Calculated properties

crystal; space group; method; remark; result; observed
Ga5P4As; R3m, No. 160; GGA-PBEsol; -; "C13 38.37 GPa; C33 168.3 GPa; C44 45.17 GPa; ν (Hill average) 0.242; Vickers hardness HV from an empirical formula 7.694 GPa; polycrystalline longitudinal elastic wave velocity vl 5.821 km/s"; -
Hf2IrCo3; R-3m, No. 166; GGA-PBEsol; doubtful: it relaxed to a cell whose proportions differ from the given one's by over 8%; "C13 154.3 GPa; C33 383.8 GPa; C44 110.7 GPa; maximum site-projected spin moment 0.124 μ_B; ν (Hill average) 0.292; polycrystalline longitudinal elastic wave velocity vl 5.125 km/s"; -
NbRh2Al; P4/mmm, No. 123; GGA-PBEsol; -; "C13 171.7 GPa; C33 346.7 GPa; C44 133.7 GPa; ν (Hill average) 0.287; polycrystalline longitudinal elastic wave velocity vl 6.336 km/s; polycrystalline transverse sound velocity 3.462 km/s"; -
HfTiSnS6; R3, No. 146; r2SCAN+D3(BJ); -; "C13 9.83 GPa; C33 34.28 GPa; C44 9.36 GPa; ν (Hill average) 0.245"; -
YScCO; P6_3mc, No. 186; GGA-PBEsol; -; "C13 99.54 GPa; C33 237.8 GPa; C44 59.83 GPa; ν (Hill average) 0.302; polycrystalline longitudinal elastic wave velocity vl 7.161 km/s; polycrystalline transverse sound velocity 3.816 km/s"; -
Zr2Ti2PbGa; I4mm, No. 107; GGA-PBEsol; -; "C13 91.42 GPa; C33 204.7 GPa; C44 60.04 GPa; maximum site-projected spin moment 0.401 μ_B; ν (Hill average) 0.301; polycrystalline longitudinal elastic wave velocity vl 4.739 km/s"; -
La2H2ClI3; P3m1, No. 156; rVV10; -; "C13 10.93 GPa; C33 32.25 GPa; C44 8.44 GPa; ν (Hill average) 0.255"; -
9R-ZnS; -; HSE06 hybrid DFT; -; "C13 43.08 GPa; C33 141.7 GPa; C44 29.36 GPa; ν (Hill average) 0.301; polycrystalline longitudinal elastic wave velocity vl 5.455 km/s; polycrystalline transverse sound velocity 2.909 km/s"; "ZnS (phase not stated): Poisson's ratio 0.29; ZnS (sphalerite, F-43m): longitudinal speed of sound 5.38 km/s (isotropic polycrystal average), transverse speed of sound 2.56 km/s (mean value for mineral)"